DFT results

We ran r²SCAN on hexagonal Mn$_3$N [P6$_3$22, no. 182] and found that its logarithmic volume derivative of the magnetic moment is 0.91 and its bulk modulus is 91.6 GPa.
We ran HSE06 on L12 AuNi$_3$ and found that its cell volume per atom is 12.6 Å3/atom.
We ran r²SCAN on trigonal AgCuOsCl$_6$ [P$\bar{3}$1c, no. 163] and found that its cell volume per atom is 21.7 Å3/atom.
When Mg5Rh2 [Ibam] is calculated with r²SCAN, the Re(ε) at 633 nm is -12 and the Im(ε) at 633 nm is 17.
When rhombohedral HoAl$_3$ [R$\bar{3}$m, no. 166] is calculated with r²SCAN, the plasma energy ħω_p is 4.28 eV, the root-mean-square Fermi velocity is 6.77 ×10⁵ m/s, the ρ$_{0λ}$ product is 19.0 ×10⁻¹⁶ Ω m², the ω$_p$,min is 4.26 eV, the maximum plasma energy ħω_p is 4.30 eV and the ρλ along the most favorable axis is 18.8 ×10⁻¹⁶ Ω m².
When electrons in BaAgGaF6 [P312] is calculated with HSE06 with spin–orbit coupling, the highest power factor normalised by the relaxation time at 300 K is 3.2 ×10¹⁰ W/(m K² s), the highest power factor normalised by the relaxation time at 600 K is 8.8 ×10¹⁰ W/(m K² s) and the highest power factor normalised by the relaxation time at 900 K is 16 ×10¹⁰ W/(m K² s).
We ran r²SCAN on Hf5C4N [Immm] and found that its DOS within ~0.2 eV of E$_F$ is 0.133 states/eV per atom.
We ran r²SCAN on tetragonal ScRuSn [P4/nmm, no. 129] and found that its PDOS(E$_F$) of scandium 3d orbitals per eV per atom of Sc is 0.69, its PDOS(E$_F$) of ruthenium 4d orbitals per eV per atom of Ru is 0.51, its PDOS(E$_F$) of tin 5s orbitals per eV per atom of Sn is 0.018 and its PDOS(E$_F$) of tin 5p orbitals per eV per atom of Sn is 0.47.
We ran HSE06 with spin–orbit coupling on holes in scandium aluminate perovskite [Pnma, no. 62] and found that its highest power factor normalised by the relaxation time at 300 K is 6.8 ×10¹⁰ W/(m K² s), its highest power factor normalised by the relaxation time at 600 K is 21 ×10¹⁰ W/(m K² s) and its highest power factor normalised by the relaxation time at 900 K is 33 ×10¹⁰ W/(m K² s).
When trigonal YAg$_2$ScO$_4$ [P$\bar{3}$m1, no. 164] (at 300 K) is calculated with r²SCAN, the phonon thermal conductivity in the a direction inside one 100 nm grain is 6.3 W m⁻¹ K⁻¹, the phonon thermal conductivity in the b direction inside one 100 nm grain is 6.3 W m⁻¹ K⁻¹ and the c-axis lattice thermal conductivity of a single 100 nm grain is 7.8 W m⁻¹ K⁻¹.
We ran r²SCAN on triclinic Cs$_2$Cu(SeO$_4$)$_2$ [P$\bar{1}$, no. 2] and found that its theoretical direct band gap is 1.90 eV.
When rhombohedral CaAg$_4$As$_2$ [R$\bar{3}$m, no. 166] is calculated with r²SCAN, the shear modulus G is 20.0 GPa, the elastic modulus is 54.6 GPa, the Poisson ratio (ν) is 0.37, the density is 7.42 g/cc, the bulk modulus is 66.7 GPa and the universal anisotropic index is 4.5.
When orthorhombic Sr$_2$InGaS$_5$ [Cmc2$_1$, no. 36] is calculated with r²SCAN, the maximum e$_{33}$ over all directions is 0.29 C/m², the hydrostatic piezoelectric strain coefficient (magnitude) is 7.7 pC/N, the largest electromechanical coupling k_t² is 0.7 %, the maximum effective transverse piezoelectric coefficient e$_{31}$,f is 0.54 C/m² and the maximum harvesting FOM (e$_{31}$,f)²/(ε_0ε_r) is 2.3 GPa.
When Ta2Fe3Si [P63/mmc] is calculated with r²SCAN, the bare intraband plasma frequency ħω_p is 2.44 eV, the lowest principal unscreened plasma frequency is 2.22 eV, the lowest volume plasmon energy E$_p$ is 21.42 eV, the opaque-surface solar absorptance α$_{sol}$ is 40 %, the visible light transmittance of a 10 nm film is 19 % and the hyperbolic window width is 0.00 eV.
When orthorhombic Ag$_2$SiTe$_2$Se [Cmc2$_1$, no. 36] is calculated with r2SCAN+rVV10, the formation enthalpy is -0.12 eV per atom.
When rhombohedral PtAlO$_2$ [R$\bar{3}$m, no. 166] is calculated with r²SCAN, the formation enthalpy is -2.20 eV per atom.